First-principles data

1. V9O17 [P1, no. 1]: r2SCAN+U shifted to the HSE06 gap calculated blueshift of the absorption onset from the bandgap 0.24 eV, E_onset (direct absorption, α = 10/μm) 1.12 eV, absorption coefficient at 589 nm from direct transitions 40 per μm, limiting efficiency of a 0.5-micrometre-thick solar cell based on the direct absorption spectrum 22.1 %
2. MgSrCs2Sb2 [Ibam, no. 72]: r2SCAN+rVV10 n(Cs 5p) per atom summed over filled states 6.0, band center ε_5p − E_VBM of occupied Cs states -9.38 eV, n(Sb 5s) per atom summed over filled states 1.8, band center ε_5s − E_VBM of occupied Sb states -7.70 eV, n(Sb 5p) per atom summed over filled states 4.9, band center ε_5p − E_VBM of occupied Sb states -0.82 eV
3. ScRhPb [Pnma]: MACE-MPA-0 (machine-learned potential) (remark: without LO-TO splitting) highest phonon wavenumber at q = 0 (without LO–TO splitting) 210 cm⁻¹
4. Bi2Ca4Te [I-42d, no. 122]: r2SCAN+rVV10 B/G 1.62, longitudinal sound velocity vL 3.65 km s⁻¹, shear wave velocity 2.13 km s⁻¹, Debye sound velocity vD 2.36 km s⁻¹, Debye temperature (ΘD) 223 K, minimum lattice thermal conductivity κ_min 0.44 W m⁻¹ K⁻¹